Computed values

| formula | symmetry | theory | result |
|---|---|---|---|
| Mg$_{5}$AuIn$_{4}$ | P4/mmm | DFT-r2SCAN | mean Bader charge (Mg) 1.47 e; mean Bader charge (Au) -2.03 e; mean Bader charge (In) -1.33 e |
| CdNiGe$_{2}$O$_{6}$ | C2/c | r2SCAN+U | mean Bader charge (Cd) 1.38 e; mean Bader charge (Ni) 1.39 e; mean Bader charge (Ge) 2.45 e; mean Bader charge (O) -1.28 e |
| TlV$_{2}$SbO$_{8}$ | Pnma | DFT-r2SCAN | mean Bader charge (Tl) 0.87 e; mean Bader charge (V) 2.29 e; mean Bader charge (Sb) 3.19 e; mean Bader charge (O) -1.08 e |
| Sc$_{4}$PbC$_{2}$S | P$\bar{6}$m2 | DFT-r2SCAN | mean Bader charge (Sc) 1.71 e; mean Bader charge (Pb) -1.00 e; mean Bader charge (C) -2.22 e; mean Bader charge (S) -1.40 e |
| Ti$_{3}$Pt$_{3}$Zn$_{2}$ | Immm | DFT-r2SCAN | mean Bader charge (Ti) 1.38 e; mean Bader charge (Pt) -1.44 e; mean Bader charge (Zn) 0.10 e |
| PdAu$_{6}$Al$_{2}$ | C2/m | DFT-r2SCAN | mean Bader charge (Pd) -0.57 e; mean Bader charge (Au) -0.57 e; mean Bader charge (Al) 1.99 e |
| Rb$_{2}$LaPaS$_{4}$ | P2/m | r2SCAN+rVV10 | mean Bader charge (Rb) 0.78 e; mean Bader charge (La) 1.85 e; mean Bader charge (Pa) 2.06 e; mean Bader charge (S) -1.37 e |
| DyNi2Si2 | I4/mmm | DFT-r2SCAN | mean Bader charge (Dy) 1.63 e; mean Bader charge (Ni) -0.60 e; mean Bader charge (Si) -0.21 e |
| Sc4SiS3 | I4/mmm | DFT-r2SCAN | mean Bader charge (Sc) 1.63 e; mean Bader charge (Si) -1.91 e; mean Bader charge (S) -1.54 e |
| ordered Na$_{0.5}$Li$_{0.5}$TlF$_{4}$ | P2/m | DFT-r2SCAN | mean Bader charge (Na) 0.91 e; mean Bader charge (Li) 0.93 e; mean Bader charge (Tl) 1.97 e; mean Bader charge (F) -0.72 e |
| SrNi$_{2}$O$_{4}$ | P2$_{1}$/m | r2SCAN+U | mean Bader charge (Sr) 1.62 e; mean Bader charge (Ni) 1.43 e; mean Bader charge (O) -1.12 e |
| ScZrGa$_{2}$ | Amm2 | DFT-r2SCAN | mean Bader charge (Sc) 1.51 e; mean Bader charge (Zr) 1.33 e; mean Bader charge (Ga) -1.42 e |
| WMo$_{2}$Br$_{12}$ | P$\bar{3}$1m | r2SCAN+U+rVV10 | mean Bader charge (W) 2.13 e; mean Bader charge (Mo) 1.53 e; mean Bader charge (Br) -0.43 e |
| LaScF$_{6}$ | Fm$\bar{3}$m | DFT-r2SCAN | mean Bader charge (La) 2.41 e; mean Bader charge (Sc) 2.28 e; mean Bader charge (F) -0.78 e |
| ZrNi15Zn4 | P4/mmm | DFT-r2SCAN | mean Bader charge (Zr) 1.56 e; mean Bader charge (Ni) -0.19 e; mean Bader charge (Zn) 0.31 e |
| Pr$_{9}$Sb$_{5}$O$_{5}$ | P4/n | r2SCAN+rVV10 | mean Bader charge (Pr) 1.78 e; mean Bader charge (Sb) -1.77 e; mean Bader charge (O) -1.43 e |